Calculated properties

Compound; Symmetry; System; Method; Remark; Substitution energy [eV]
Sc2In3GaN6; Cm; As substituting for N (site 6 of 6), 1 in 24; mBEEF; doubtful: it includes the strain energy of another functional's geometry; 3.80
lead tin sulfide PbSnS2; R-3m; point defect Sb_Sn, substituted fraction x = 1/7; optB88-vdW; doubtful; 1.28
ordered In0.5Ga0.5As0.375Sb0.625; Pmm2; point defect Sn_Sb (site 2 of 5), substituted fraction x = 1/10; PET-OMat-S (machine-learned potential); -; 0.48
Ti3Ga5 intermetallic; Pmmm; point defect Mn_Ti (next to 8 Ga and 4 Ti), substituted fraction x = 1/12; PET-OMat-S (machine-learned potential); -; 0.89
calcium zinc phosphide CaZn2P2; P-3m1; point defect Ge_P, substituted fraction x = 1/12; optB88-vdW; doubtful: it includes the strain energy of another functional's geometry; 1.65
IrSn2 intermetallic; Fm-3m; point defect As_Sn, substituted fraction x = 1/16; PET-OMAD-S (machine-learned potential); -; 0.44
CaGeTe2; R-3m; point defect As_Te, substituted fraction x = 1/14; r2SCAN+rVV10+SOC; -; 1.21
B1 ZrC; -; point defect Pb_Zr, substituted fraction x = 1/16; DFT-r2SCAN; -; 7.77
ordered Sb2S1.5Se0.5Te; Cm; point defect Si_Sb (next to 6 Te), substituted fraction x = 1/12; PET-MAD-S 1.6 (machine-learned potential); doubtful: it includes the strain energy of another functional's geometry; 0.60
Cr3Si-type Ti3Pt; -; point defect Re_Ti, substituted fraction x = 1/24; r2SCAN+SOC; doubtful: it includes the strain energy of another functional's geometry; -0.21
titanium zirconium molybdenum selenide Ti2ZrMoSe8; -; point defect S_Se (next to 1 Mo and 2 Ti) in a sheet, substituted fraction x = 1/16; DFT-HSE06; doubtful: it includes the strain energy of another functional's geometry; -0.23
ordered Mg0.2Cd0.2Hg0.6S; R3m; point defect Br_S (next to 1 Cd and 3 Hg), substituted fraction x = 1/20; PET-OMAD-S (machine-learned potential); -; -0.38
A15 Nb3Al; Pm-3n; Pb substituting for Nb, 1 in 24; DFT (LDA); doubtful: it includes the strain energy of another functional's geometry; 0.60
titanium indium nitride Ti3InN; Cmmm; point defect B_N, substituted fraction x = 1/6; vdW-DF2; doubtful: it includes the strain energy of another functional's geometry; 2.57
Zn3Se2Te; P3m1; Cl substituting for Se (site 1 of 2), 1 in 8; DFT-r2SCAN; -; 1.30
IrSbTe; P213; point defect Pb_Sb, substituted fraction x = 1/8; DFT-HSE06; doubtful: it includes the strain energy of another functional's geometry; 1.74
Ta4Ir5 intermetallic; I4/mmm; point defect Cu_Ir (next to 6 Ir and 6 Ta), substituted fraction x = 1/15; DFT-r2SCAN; -; 1.70
Ni3Zn3Ga intermetallic; R-3m; point defect Hg_Ga, substituted fraction x = 1/4; DFT-PBEsol; -; 0.97
NbIrCu4 intermetallic; F-43m; point defect Pd_Cu, substituted fraction x = 1/16; DFT-r2SCAN; -; 0.30
ordered W0.75Mo0.25S1.25Te0.75; Pm; point defect Cl_S (site 4 of 5), substituted fraction x = 1/10; rVV10; -; 1.03
zirconium germanide ZrGe; Pnma; point defect Al_Ge, substituted fraction x = 1/16; DFT (LDA); doubtful: it includes the strain energy of another functional's geometry; 0.47
TiNi2ZnAl4 intermetallic; I4/mmm; point defect Mo_Ti, substituted fraction x = 1/4; DFT-PBEsol; doubtful: it relaxed to a cell whose proportions differ from the given one's by over 8%; 0.38
potassium lanthanum yttrium oxide K2LaYO4; P2/m; point defect Sr_K (site 2 of 2), substituted fraction x = 1/8; DFT-HSE06; doubtful: it includes the strain energy of another functional's geometry; 0.41
Sc5As4S; I4/m; Sb substituting for As, 1 in 16; optB88-vdW; doubtful: it includes the strain energy of another functional's geometry; 1.35